First-principles data

ordered Mg0.5Hg0.5I, (11-20) film, approximately 8 Å thick, indexed in the ordered unit cell, with Br on the outermost I sites; r²SCAN+D3(BJ); ionization potential: 5.40 eV
ZnSr2P2 (Ibam), vacancy on the P sublattice, optimal growth conditions for forming the defect; r²SCAN+rVV10 with HSE06 band edges (remark: further charges may be stable); formation energy with Fermi level at valence band top (charge +3): 0.07 eV; formation energy with Fermi level at valence band top (charge +2): 0.01 eV; formation energy with Fermi level at valence band top (charge +1): 0.27 eV
LaRbO2 (R-3m); r2SCAN meta-GGA; rms displacement at 298 K (Rb, c): 0.111 Å; rms displacement at 298 K (Rb, perpendicular to c): 0.131 Å; rms displacement at 298 K (La, c): 0.095 Å; rms displacement at 298 K (La, perpendicular to c): 0.069 Å; rms displacement at 298 K (O, c): 0.101 Å; rms displacement at 298 K (O, perpendicular to c): 0.096 Å
VBaKF6 (P3m1), neutral vacancy on the F sublattice (site 1 of 2), simulation box of 27 atoms; HSE06 hybrid DFT; calculated gap between filled and empty levels: 0.177 eV; net spin moment of the cell: 7 μB; largest spin moment on one atom: 2.234 μB